CoNi (space group Pm$\bar{3}$m, #221); AM05; magnetic moment 2.27 μB per formula unit
LaHBr$_{2}$ (space group P6$_{3}$/mmc, #194); rev-vdW-DF2; total spin moment 0.00 μB per formula unit
Zn$_{5}$MnPt$_{6}$ (space group Immm, #71); PBEsol (remark: not the ground state); total magnetic moment 4.17 μB/formula unit
KMn$_{2}$F$_{7}$ (space group C2/c, #15); r2SCAN+U; total spin moment 8.0 μB per formula unit
Ti4Be3Si3 (space group P21/m); r²SCAN; total magnetic moment 0.00 μB per formula unit
LuTeCl (space group Pmmn, #59); HSE06+D3; net magnetic moment 0.00 μB per formula unit
Bi$_{3}$Fe$_{2}$NiS$_{8}$ (space group R3m, #160); PW91 (remark: doubtful; another spin order may be lower); magnetic moment per formula unit 6.86 μB
Bi2O2(TeO3) (space group Aem2); r2SCAN+D4; total magnetic moment 0.00 μB/formula unit
BaIn$_{2}$P$_{2}$ (space group P6$_{3}$/mmc, #194); r²SCAN; total spin moment 0.00 μB per formula unit
Al$_{5}$Si$_{5}$C$_{6}$N$_{4}$ (space group P3m1, #156); r²SCAN; total magnetic moment 0.00 μB per formula unit
SrMgP$_{2}$O$_{7}$ (space group P2$_{1}$/c, #14); r²SCAN; total magnetic moment 0.00 μB/formula unit
Na$_{2}$ZnS$_{2}$ (space group P$\bar{4}$2m, #111); r2SCAN+rVV10; total spin moment per formula unit 0.00 μB